First-principles data

amorphous ZrO2, interstitial Fe, mean over sites, Fermi level at the valence band's top, against bcc Fe | r2SCAN (remark: the same calculation in HSE06 failed its lab check; a learned potential made the glass) | defect formation energy (q = +4): -5.02 eV | defect formation energy (q = +3): -4.74 eV | defect formation energy (q = +2): -3.30 eV | defect formation energy (q = +1): -0.65 eV | defect formation energy (q = 0): 2.83 eV
amorphous In2O3, Ca on In's site, mean over sites, Fermi level at the valence band's top, against fcc Ca and tetragonal In | r2SCAN (remark: the same calculation in HSE06 failed its lab check; a learned potential made the glass) | defect formation energy (q = 0): -1.12 eV | defect formation energy (q = -1): -0.89 eV
a-Al18.18O63.64Zr18.18, substitutional S impurity at the O site, mean over sites, Fermi level at the valence band's top, against orthorhombic S8 and O2 molecules | r2SCAN (remark: the same calculation in HSE06 failed its lab check; a learned potential made the glass) | defect formation energy (q = +2): 1.28 eV | defect formation energy (q = +1): 3.00 eV | defect formation energy (q = 0): 3.83 eV | defect formation energy (q = -1): 7.55 eV
a-Nb28.57O71.43, substitutional Cl impurity at the O site, mean over sites, Fermi level at the valence band's top, against Cl2 molecules and O2 molecules | HSE06 (remark: this method failed its lab check; a learned potential made the glass) | defect formation energy (q = +1): -0.89 eV | defect formation energy (q = 0): 2.84 eV | defect formation energy (q = -1): 6.64 eV
a-O60Sc40, H interstitial, mean over sites, Fermi level at the valence band's top, against H2 molecules | r2SCAN (remark: the same calculation in HSE06 failed its lab check; a learned potential made the glass) | defect formation energy (q = +1): -2.40 eV | defect formation energy (q = 0): 1.68 eV | defect formation energy (q = -1): 3.40 eV
a-Ga40O60, substitutional Gd impurity at the Ga site, mean over sites, Fermi level at the valence band's top, against hcp Gd and α-Ga | r2SCAN (remark: the same calculation in HSE06 failed its lab check; a learned potential made the glass) | defect formation energy (q = +1): -3.15 eV | defect formation energy (q = 0): -3.16 eV
a-Hf18.18La18.18O63.64, Li interstitial, mean over sites, Fermi level at the valence band's top, against bcc Li | r2SCAN (remark: the same calculation in HSE06 failed its lab check; a learned potential made the glass) | defect formation energy (q = +1): -3.30 eV | defect formation energy (q = 0): 0.37 eV
a-Al25Hf12.5O62.5, vacancy on the Al site, mean over sites, Fermi level at the valence band's top, against fcc Al | r2SCAN (remark: the same calculation in HSE06 failed its lab check; a learned potential made the glass) | defect formation energy (q = -1): 11.48 eV | defect formation energy (q = -2): 12.44 eV | defect formation energy (q = -3): 13.53 eV
a-Si0.4286N0.5714, substitutional Nb impurity at the Si site, mean over sites, Fermi level at the valence band's top, against bcc Nb and Si | r2SCAN (remark: the same calculation in HSE06 failed its lab check in oxides; a learned potential made the glass) | defect formation energy (q = +1): 0.19 eV | defect formation energy (q = 0): 1.59 eV | defect formation energy (q = -1): 3.58 eV
a-Al50N50, substitutional H impurity at the N site, mean over sites, Fermi level at the valence band's top, against H2 molecules and N2 molecules | HSE06 (remark: this method failed its lab check in oxides; a learned potential made the glass) | defect formation energy (q = +2): -0.08 eV | defect formation energy (q = +1): 1.98 eV | defect formation energy (q = 0): 3.57 eV